r2SCAN+rVV10 predicts that rhombohedral Ba₂MgGa [R3m, no. 160] has a hull distance of 86 meV/atom, an atomisation energy per atom of 2.55 eV atom⁻¹, a DOS at EF of 0.63 per eV per atom, a γ_band of 5.96 mJ/(mol K²) and a density of 3.58 g/cm^3.
DFT-r2SCAN gives orthorhombic LaNi₄Sn [Cmmm, no. 65] a hull distance of 31 meV/atom, an atomisation energy per atom of 4.63 eV atom⁻¹, a DOS at EF of 0.83 per eV per atom, a γ_band of 11.70 mJ/(mol K²), a density of 8.60 g/cm^3 and an energy of formation including the spin-orbit interaction of -0.328 eV atom⁻¹.
DFT-r2SCAN predicts that NiPt2Se4 [Fd-3m] has a hull distance of 36 meV/atom, an atomisation energy per atom of 4.10 eV atom⁻¹, a DOS at EF of 0.25 per eV per atom, a γ_band of 4.06 mJ/(mol K²), a density of 9.23 g/cm^3 and an energy of formation including the spin-orbit interaction of -0.364 eV atom⁻¹.
DFT-r2SCAN gives rhombohedral CoZr₃Se₆ [R3̄, no. 148] a hull distance of 53 meV/atom, an atomisation energy per atom of 5.06 eV atom⁻¹, a DOS at EF of 0.38 per eV per atom, a γ_band of 8.9 mJ/(mol K²) and a density of 5.96 g/cm^3.
DFT-r2SCAN gives tetragonal MgZr₆In [P4/mmm, no. 123] a hull distance of 24 meV/atom, an atomisation energy per atom of 4.91 eV atom⁻¹, a DOS at EF of 0.92 per eV per atom, a γ_band of 17.28 mJ/(mol K²) and a density of 6.37 g/cm^3.
DFT-r2SCAN gives V6AlSb [Amm2] a hull distance of 93 meV/atom, an atomisation energy per atom of 4.46 eV atom⁻¹, a DOS at EF of 0.50 per eV per atom, a γ_band of 9.52 mJ/(mol K²), a density of 6.53 g/cm^3 and an energy of formation including the spin-orbit interaction of -0.185 eV atom⁻¹.
DFT-r2SCAN predicts that hexagonal Sc₄AuSnN₂ [P6̄m2, no. 187] has a hull distance of 123 meV/atom, an atomisation energy per atom of 5.42 eV atom⁻¹, a DOS at EF of 0.36 per eV per atom, a γ_band of 6.80 mJ/(mol K²), a density of 6.63 g/cm^3 and an energy of formation including the spin-orbit interaction of -1.380 eV atom⁻¹.
DFT-r2SCAN predicts that HoCuGe [P63mc] has a hull distance of 0.0 meV/atom, a DOS at EF of 0.13 per eV per atom, a γ_band of 0.93 mJ/(mol K²) and a density of 9.05 g/cm^3.
DFT-r2SCAN predicts that hexagonal Ni₆Zn₂Ge [P6̄2m, no. 189] has a hull distance of 100 meV/atom, an atomisation energy per atom of 3.98 eV atom⁻¹, a DOS at EF of 0.71 per eV per atom, a γ_band of 15.12 mJ/(mol K²) and a density of 9.02 g/cm^3.
DFT-r2SCAN predicts that hexagonal ScMo₂AlC₂ [P6₃/mmc, no. 194] has a hull distance of 3 meV/atom, an atomisation energy per atom of 6.12 eV atom⁻¹, a DOS at EF of 0.51 per eV per atom, a γ_band of 7.26 mJ/(mol K²) and a density of 6.26 g/cm^3.
DFT-r2SCAN predicts that cubic BaHg [Pm3̄m, no. 221] has a hull distance of 0.0 meV/atom, an atomisation energy per atom of 1.84 eV atom⁻¹, a DOS at EF of 0.69 per eV per atom, a γ_band of 3.26 mJ/(mol K²), a density of 7.77 g/cm^3 and an energy of formation including the spin-orbit interaction of -0.645 eV atom⁻¹.
DFT-r2SCAN predicts that BaAu8Zn4 [I4/mmm] has a hull distance of 57 meV/atom, an atomisation energy per atom of 3.04 eV atom⁻¹, a DOS at EF of 0.28 per eV per atom, a γ_band of 8.6 mJ/(mol K²), a density of 13.83 g/cm^3 and an energy of formation including the spin-orbit interaction of -0.320 eV atom⁻¹.
DFT-r2SCAN predicts that MgZr5In4 [P4/mmm] has a hull distance of 49 meV/atom, an atomisation energy per atom of 4.30 eV atom⁻¹, a DOS at EF of 0.67 per eV per atom, a γ_band of 15.8 mJ/(mol K²) and a density of 7.07 g/cm^3.
DFT-r2SCAN gives cubic MgTiCoIr [F4̄3m, no. 216] a hull distance of 27 meV/atom, an atomisation energy per atom of 5.08 eV atom⁻¹, a DOS at EF of 0.32 per eV per atom, a γ_band of 3.00 mJ/(mol K²), a density of 9.60 g/cm^3 and an energy of formation including the spin-orbit interaction of -0.509 eV atom⁻¹.
DFT-r2SCAN predicts that Zr8O2N [P-3m1] has a hull distance of 94 meV/atom, an atomisation energy per atom of 6.48 eV atom⁻¹, a DOS at EF of 0.80 per eV per atom, a γ_band of 20.8 mJ/(mol K²) and a density of 6.31 g/cm^3.
DFT-r2SCAN gives TaFeGe [P-62m] a hull distance of 0.0 meV/atom, an atomisation energy per atom of 5.77 eV atom⁻¹, a DOS at EF of 0.46 per eV per atom, a γ_band of 3.27 mJ/(mol K²), a density of 11.89 g/cm^3 and an energy of formation including the spin-orbit interaction of -0.271 eV atom⁻¹.
DFT-r2SCAN predicts that monoclinic Cr₂VTe₄ [C2/m, no. 12] has a hull distance of 2 meV/atom, an atomisation energy per atom of 3.47 eV atom⁻¹, a DOS at EF of 0.33 per eV per atom, a γ_band of 5.39 mJ/(mol K²), a density of 6.30 g/cm^3 and an energy of formation including the spin-orbit interaction of -0.505 eV atom⁻¹.
DFT-r2SCAN gives orthorhombic HoPt [Pnma, no. 62] (remark: 4f levels left out) a hull distance of 0.0 meV/atom, a DOS at EF of 0.52 per eV per atom, a γ_band of 2.46 mJ/(mol K²), a density of 13.93 g/cm^3 and an energy of formation including the spin-orbit interaction of -1.406 eV atom⁻¹. Experimentally, it has a formation enthalpy of -243.5 kJ/mol (298 K, high temperature calorimetry).
DFT-r2SCAN gives tetragonal SrAu₂GaSn [P4/nmm, no. 129] a hull distance of 0.0 meV/atom, an atomisation energy per atom of 3.56 eV atom⁻¹, a DOS at EF of 0.42 per eV per atom, a γ_band of 4.90 mJ/(mol K²), a density of 9.59 g/cm^3 and an energy of formation including the spin-orbit interaction of -0.626 eV atom⁻¹.
DFT-r2SCAN predicts that MgAg2In2 [Pmmn] has a hull distance of 1 meV/atom, an atomisation energy per atom of 2.58 eV atom⁻¹, a DOS at EF of 0.27 per eV per atom, a γ_band of 3.15 mJ/(mol K²) and a density of 7.28 g/cm^3.
DFT-r2SCAN gives Ti₃C₂ MXene [P6₃/mmc, no. 194] a hull distance of 89 meV/atom, an atomisation energy per atom of 6.67 eV atom⁻¹, a DOS at EF of 0.27 per eV per atom, a γ_band of 3.20 mJ/(mol K²) and a density of 4.53 g/cm^3.
DFT-r2SCAN predicts that triclinic NiRh₂Cu₆ [P1̄, no. 2] has a hull distance of 36 meV/atom, an atomisation energy per atom of 4.29 eV atom⁻¹, a DOS at EF of 0.57 per eV per atom, a γ_band of 12.06 mJ/(mol K²) and a density of 9.97 g/cm^3.
DFT-r2SCAN gives tetragonal Sr₂AuAl₇ [P4mm, no. 99] a hull distance of 0.0 meV/atom, an atomisation energy per atom of 3.62 eV atom⁻¹, a DOS at EF of 0.26 per eV per atom, a γ_band of 6.1 mJ/(mol K²), a density of 4.30 g/cm^3 and an energy of formation including the spin-orbit interaction of -0.418 eV atom⁻¹.
DFT-r2SCAN gives La6Al2O [Fm-3m] a hull distance of 121 meV/atom, an atomisation energy per atom of 4.54 eV atom⁻¹, a DOS at EF of 0.82 per eV per atom, a γ_band of 17.46 mJ/(mol K²) and a density of 5.80 g/cm^3.
DFT-r2SCAN gives tetragonal Sc₂AuSn [I4/mmm, no. 139] a hull distance of 107 meV/atom, an atomisation energy per atom of 4.39 eV atom⁻¹, a DOS at EF of 0.63 per eV per atom, a γ_band of 6.00 mJ/(mol K²), a density of 8.19 g/cm^3 and an energy of formation including the spin-orbit interaction of -0.724 eV atom⁻¹.
DFT-r2SCAN gives tetragonal Pt₉AgIn₂ [P4/mmm, no. 123] a hull distance of 31 meV/atom, an atomisation energy per atom of 5.17 eV atom⁻¹, a DOS at EF of 1.00 per eV per atom, a γ_band of 28.4 mJ/(mol K²), a density of 18.09 g/cm^3 and an energy of formation including the spin-orbit interaction of -0.245 eV atom⁻¹.
DFT-r2SCAN gives rhombohedral Ti₂W₅ [R3̄m, no. 166] a hull distance of 17 meV/atom, an atomisation energy per atom of 7.09 eV atom⁻¹, a DOS at EF of 0.77 per eV per atom, a γ_band of 12.74 mJ/(mol K²), a density of 15.19 g/cm^3 and an energy of formation including the spin-orbit interaction of -0.045 eV atom⁻¹.
r2SCAN+rVV10 predicts that rhombohedral MnGaCr₂Te₆ [R3, no. 146] has a hull distance of 92 meV/atom, an atomisation energy per atom of 3.25 eV atom⁻¹, a DOS at EF of 0.22 per eV per atom, a γ_band of 5.2 mJ/(mol K²), a density of 6.34 g/cm^3 and an energy of formation including the spin-orbit interaction of -0.350 eV atom⁻¹.
DFT-r2SCAN predicts that orthorhombic BaPd₄As₂ [Cmmm, no. 65] has a hull distance of 37 meV/atom, an atomisation energy per atom of 4.13 eV atom⁻¹, a DOS at EF of 0.52 per eV per atom, a γ_band of 8.54 mJ/(mol K²) and a density of 8.33 g/cm^3.
r2SCAN+U gives monoclinic Ag₂CrH₂F₈ [C2/m, no. 12] a hull distance of 5 meV/atom, a DOS at EF of 0.26 per eV per atom, a γ_band of 8.1 mJ/(mol K²) and a density of 4.69 g/cm^3.
DFT-r2SCAN predicts that cubic BaBe₁₃ [Fm3̄c, no. 226] has a hull distance of 36 meV/atom, an atomisation energy per atom of 3.64 eV atom⁻¹, a DOS at EF of 0.11 per eV per atom, a γ_band of 3.8 mJ/(mol K²) and a density of 2.82 g/cm^3.
DFT-r2SCAN predicts that orthorhombic Ti₃CrAl₂ [Cmmm, no. 65] has a hull distance of 45 meV/atom, an atomisation energy per atom of 4.41 eV atom⁻¹, a DOS at EF of 0.28 per eV per atom, a γ_band of 4.02 mJ/(mol K²) and a density of 4.54 g/cm^3.